Formula & Space group & Case & Functional & Remark & Most negative stable charge state [e] \\
\hline
bixbyite indium sesquioxide & Ia-3, cubic & complex of an oxygen vacancy defect and nitrogen at the oxygen position (Vac(O)–N(O)) & HSE06 & shallow levels aren't counted & 1 \\
cubic Sc2O3 & Ia-3 & F on O's site next to N on O's site & HSE06 & shallow levels aren't counted & -2 \\
m-hafnium dioxide & - & complex of the oxygen self-interstitial and silicon at the hafnium position (O(i)–Si(Hf)) & HSE06 & some electrons of Si_Hf–O_i(-4) may be the host's own; Si_Hf–O_i(-4) may not be converged; shallow levels aren't counted & -4 \\
α-aluminium oxide & - & complex of hydrogen at an interstitial site and lanthanum at the aluminum position (H(i)–La(Al)) & HSE06 & shallow levels aren't counted & -1 \\
monoclinic zirconium oxide & - & complex of titanium at the zirconium position and carbon at the oxygen position (Ti(Zr)–C(O)) & HSE06 & some electrons of C_O–Ti_Zr(-3) may be the host's own; shallow levels aren't counted & -3 \\
beta-Si3N4 & P63/m & Ge on Si's site next to interstitial O & HSE06 & the host may rearrange around Ge_Si–O_i(-2); shallow levels aren't counted & -2 \\
C & Fd-3m & Sn on C's site next to Sn on C's site & HSE06 & Sn_C–Sn_C(-2) may not be converged; shallow levels aren't counted & -2 \\